Computed values

formula & space group & theory & result \\
\hline
ScHf$_{2}$Fe$_{9}$ & R-3m & r2SCAN & DOS at E$_{F}$ with SOC 0.46 per eV per atom; E$_{coh}$ (SOC) 4.94 eV per atom \\
MgTi2Pt3 & Cmmm & r2SCAN & DOS at E$_{F}$ with SOC 0.56 per eV per atom; E$_{coh}$ (SOC) 5.34 eV per atom \\
NiIr2Zn5 & I4/mmm & r2SCAN & DOS at E$_{F}$ with SOC 0.30 per eV per atom; E$_{coh}$ (SOC) 3.31 eV per atom \\
La$_{4}$SnBiO & Cmcm & r2SCAN+rVV10 & DOS at E$_{F}$ with SOC 0.58 per eV per atom \\
SrPt3 & R-3m & r2SCAN & DOS at E$_{F}$ with SOC 0.55 per eV per atom \\
ordered Hf$_{0.5}$Zr$_{1.5}$Pt & P4mm & r2SCAN & DOS at E$_{F}$ with SOC 0.48 per eV per atom; E$_{coh}$ (SOC) 6.29 eV per atom \\
La5Ga2Sb & I4/mcm & r2SCAN & DOS at E$_{F}$ with SOC 0.77 per eV per atom \\
Mg12Au2Ga5 & C2/m & r2SCAN & DOS at E$_{F}$ with SOC 0.31 per eV per atom \\
α-TiAu & - & r2SCAN & DOS at E$_{F}$ with SOC 0.52 per eV per atom \\
Pd2CuAu2 & C2/m & r2SCAN & DOS at E$_{F}$ with SOC 0.33 per eV per atom \\
Au$_{4}$In$_{3}$Sn$_{3}$ & Cm & r2SCAN & DOS at E$_{F}$ with SOC 0.32 per eV per atom \\
SrCa2YTe4 & P2/m & r2SCAN+rVV10 & DOS at E$_{F}$ with SOC 0.29 per eV per atom \\
Mn3YRa4O12 & R-3m & r2SCAN+U & DOS at E$_{F}$ with SOC 0.56 per eV per atom \\
BaMg$_{2}$Pt & Cmcm & r2SCAN & DOS at E$_{F}$ with SOC 0.53 per eV per atom \\
Y$_{3}$Pd$_{2}$Au & P2$_{1}$/m & r2SCAN & DOS at E$_{F}$ with SOC 0.61 per eV per atom \\
Hf$_{3}$Pd$_{2}$PtGa$_{3}$ & P-6 & r2SCAN & DOS at E$_{F}$ with SOC 0.36 per eV per atom \\
Yb$_{4}$Ni$_{13}$C$_{4}$ & Cmmm & r2SCAN & DOS at E$_{F}$ with SOC 1.37 per eV per atom \\
Zr$_{2}$TiAu & Ama2 & r2SCAN & DOS at E$_{F}$ with SOC 0.89 per eV per atom \\
Ta$_{3}$CS$_{3}$ & P2$_{1}$/m & r2SCAN & DOS at E$_{F}$ with SOC 0.27 per eV per atom; E$_{coh}$ (SOC) 6.59 eV per atom \\
Cs$_{2}$CuAmBr$_{6}$ & Fm-3m & r2SCAN+rVV10 & DOS at E$_{F}$ with SOC 0.40 per eV per atom \\
CoPt$_{3}$Se$_{8}$ & R-3m & r2SCAN+rVV10 & DOS at E$_{F}$ with SOC 0.30 per eV per atom \\
Rh5Sn7 & I4mm & r2SCAN & DOS at E$_{F}$ with SOC 0.36 per eV per atom \\
La$_{2}$PdAu$_{3}$Zn$_{4}$ & P-4m2 & r2SCAN & DOS at E$_{F}$ with SOC 0.63 per eV per atom \\
Sr$_{3}$WN$_{3}$ & P6$_{3}$/m & r2SCAN & DOS at E$_{F}$ with SOC 0.12 per eV per atom \\